Calculated properties

With r2SCAN, we obtain for Pt$_2$Rh$_5$ in I4/mmm a unit cell volume (14 atoms) of 198.4 Å³ and a volume per atom of 14.17 Å³.

Calculations on HgMgP$_4$Si$_2$ in I-4 with PET-OMat-S (machine-learned potential) yield a unit cell volume (16 atoms) of 342.6 Å³.

With MACE-MPA-0 (machine-learned potential), we obtain for BaGe$_2$NiSn in I4mm a unit cell volume of 228.6 Å³, a number of formula units Z of 2 and a volume per atom of 22.86 Å³.

With PBEsol, we obtain for MnVFe10 in C2/m (remark: doubtful) a unit cell volume of 262.7 Å³ and a number of atoms in the cell of 24.

With r2SCAN, we obtain for CaRh6SiP3 in P-6m2 a unit cell volume (Z = 1) of 155.5 Å³ and a volume per atom of 14.14 Å³.

Calculations on CaMnO$_6$SrZr in Pmmm with CHGNet 0.3.0 (machine-learned potential) yield a unit cell volume of 128.8 Å³ and a number of atoms in the cell of 10.

With r2SCAN+rVV10, we obtain for NiTiZr in I4mm a unit cell volume of 97.93 Å³ and a number of atoms in the cell of 6.

With r2SCAN+U, we obtain for CrF$_6$Rb$_2$V in P4/mmm a unit cell volume (10 atoms) of 148.4 Å³.

Calculations on MgPb$_2$Se$_5$Sn$_2$ in R3m with rMS-RPBEl yield a unit cell volume (hexagonal axes, Z = 3) of 815.8 Å³.

Calculations on PbTi3 in P63/mmc with LDA yield a unit cell volume (8 atoms) of 138.9 Å³.

Calculations on Mg$_2$O$_4$S$_2$SnZr in I4/m with LDA yield a unit cell volume (20 atoms) of 295.3 Å³.

With r2SCAN, we obtain for BaPtTe$_3$Zn in Pmc2$_1$ a unit cell volume (Z = 12) of 2174 Å³.

Calculations on D022 titanium trialuminide in I4/mmm with TM yield a unit cell volume (8 atoms) of 124.0 Å³.

With SevenNet-0 (machine-learned potential), we obtain for MgZn4Se3Te2 in Cm a unit cell volume of 532.0 Å³ and a number of atoms in the cell of 20.

With HSE06, we obtain for YPO4 in P21/c a unit cell volume of 272.6 Å³ and a number of formula units Z of 4.

Calculations on TaMo3C2N2 in P3m1 with PBEsol yield a unit cell volume of 82.02 Å³, a number of atoms in the cell of 8 and a volume per atom of 10.25 Å³.